Calculations on TeSe2 [No. 166] with r²SCAN+D3(BJ) yield a wavenumber of the lowest-lying optical phonon at the Brillouin zone centre (negative if imaginary) of 75.54 cm-1.
With r²SCAN, we obtain for TiW2O8 [No. 15] an incompressibility of 125 GPa.
With r²SCAN, we obtain for ScIr2Si4 [No. 62] an electronic density of states at the Fermi level N(EF) of 0.20 per eV per atom.
Calculations on Sr3CaMn2O8 [No. 99] (at 300 kelvin) with r²SCAN+U yield a frequency ω at which the normalized cumulative κL reaches 50% of 78 cm-1 and a frequency ω at which the normalized cumulative κL reaches 90% of 391 cm-1.
Calculations on La5Ru3Al2 [I213] with r²SCAN yield a superconducting gap Δ of 0.34 meV, a superconducting gap spread of 28 %, a London length λL of 120 nm, a coherence length of 98 nm, an electronic heat capacity coefficient renormalised by electron-phonon coupling of 24 mJ/(K² mol of formula units) and a spin-summed Fermi-level DOS of 0.61 per eV per atom.
Calculations on a Cu-on-Zn antisite defect (CuZn) in wurtzite-stannite Cu2ZnGeS4 [No. 31] (under the most favorable growth conditions for the defect) with r²SCAN with HSE06 band edges yield an energy of formation for net charge 0 with the electron chemical potential at the VBM of 0.75 eV and an energy of formation for net charge -1 with the electron chemical potential at the VBM of 0.86 eV.
Calculations on Cu2AgAu [Cm] with r²SCAN yield an unscreened Drude plasma frequency ħω_p of 8.13 eV, a lowest unscreened intraband plasma energy over electric-field directions of 7.99 eV, a plasmonic figure of merit −ε′/ε″ at 633 nm of 1.6, a percentage of solar radiation absorbed by an opaque slab of 20 %, a T_vis of a 10 nm film of 43 % and an energy width ΔE of the hyperbolic window of 0.00 eV.
With r²SCAN+rVV10, we obtain for SrGdCuTe2S [No. 63] an energy separation to the next valence band of the same spin of 0.02 eV.
Calculations on Ac4AgGeP3 [No. 160] with r²SCAN+rVV10 yield a ΔHf of -1.19 eV per atom.
Calculations on LiGa3SnP4 [P63mc] with r²SCAN+rVV10 yield a magnetization M of 0.00 μB/atom.
With r²SCAN, we obtain for La6NiSn2 [No. 189] a magnetization M of 0.22 μB/atom.
With r²SCAN+rVV10, we obtain for Na2SrCl4 [Cmcm] a minimum Na–Cl interatomic distance of 2.70 Å and a minimum Sr–Cl interatomic distance of 2.87 Å.
Calculations on Nb2Mo [No. 139] with r²SCAN yield a ΔHf of -0.10 eV per atom.
With r²SCAN, we obtain for AgScTe2O8 [Cmmm] a minimum Te–O interatomic distance of 1.87 Å, a minimum Sc–O interatomic distance of 2.08 Å and a minimum Ag–O interatomic distance of 2.27 Å.
With r²SCAN+rVV10, we obtain for K2Au2PaTe4 [No. 12] a CBM effective mass of 8.40 m_e.
With HSE, we obtain for Pd4Ni2Ge2Si [No. 38] (remark: doubtful: it includes the strain energy of another functional's geometry) a ΔHf of -0.67 eV per atom.
Calculations on PdTe2 [No. 12] with r²SCAN+rVV10 yield a Bader partial charge averaged over Pd sites of -0.16 e and a Bader partial charge averaged over Te sites of 0.08 e.
Calculations on NiAuO2 [No. 194] with r²SCAN+U yield a ΔHf of -0.76 eV per atom.
With r²SCAN+rVV10 with HSE06 band edges, we obtain for MgCN2(01-12) on MgS(100) a valence band offset ΔEv (positive if lower in the substrate) of -1.11 eV and a conduction band offset ΔEc (positive if lower in the substrate) of 0.0772 eV.
Calculations on TaLi5Zn4 [No. 123] with GGA-PBEsol yield a wavenumber of the lowest-lying optical phonon at the Brillouin zone centre (negative if imaginary) of 35.61 cm-1.
With optB88-vdW, we obtain for La4Ag2PbGa [R-3m] (+3.6% uniaxial strain along [11-20]) an average DOS within approximately ±0.2 eV of the Fermi level of 0.957 states/eV per atom.
Calculations on CHKN2 [No. 19] with r²SCAN and r²SCAN+rVV10 yield an ion-clamped dielectric constant of 2.54, an ε0 − ε∞ of 3.48, a refr. index of 1.59, a birefringence magnitude of 0.016, a normal-incidence reflectivity from ε∞ of 0.052 and an electronic contribution to the polarizability of 5.62 Å³ per formula unit.
With r²SCAN, we obtain for AcCuOS [P4/nmm] an effective mass of electrons in the (001) plane of 0.37 m_e and an effective mass of electrons along the crystallographic c axis of 1.3 m_e.
With r²SCAN+rVV10, we obtain for the Sr2FeO3Br homobilayer a work of adhesion of 0.32 J/m2, a shear stiffness Ks of 29.5 GPa/nm and a vertical separation Δz from the lower layer's top atom to the upper layer's bottom atom of 2.572 Å.
With r²SCAN+rVV10, we obtain for the (10-1) surface of BaSrCa2Se4 [P2/m] (ending in BaCaSe2 over Se, from the bulk band edges) a surface electron affinity χ of 2.20 eV.
Calculations on Ca4ZnFe3Si8O24 [No. 3] with r²SCAN+U (remark: the magnetic order is undecided) yield a maximum on-site magnetic moment of 3.49 Bohr magnetons, a saturation magnetic polarisation Js of 0.10 T and an energy change from FM to the most stable non-FM ordering of -1 meV per magnetic atom.
With HSE, we obtain for Sr2Mg3H10 [No. 12] a computed energy gap of 3.87 eV.
With r²SCAN, we obtain for YAgZn10 [No. 47] a ρ × λ (worst axis) of 18.8 ×10⁻¹⁶ Ω m².
With r²SCAN, we obtain for CaFe6Ge6 [No. 191] a max. atomic-sphere spin moment ms of 2.55 Bohr magnetons and an energy of the lowest competing magnetic order relative to the lowest altermagnetic order of -305 meV per magnetic atom.
With r²SCAN+rVV10 with HSE06 band edges, we obtain for rhombohedral MoS2(0001) on BaMgF4(010) a valence band offset ΔEv (positive if lower in the substrate) of 4.43 eV and a conduction band offset ΔEc (positive if lower in the substrate) of -3.62 eV.
With r²SCANh, we obtain for Pb2LaBiO6 [C2/m] (on the lattice of Ba2LaBiO6) a computed smallest direct gap of 2.528 eV.
Calculations on BaY7Mo8F48 [No. 148] with r²SCAN+U yield an incompressibility of 7 GPa.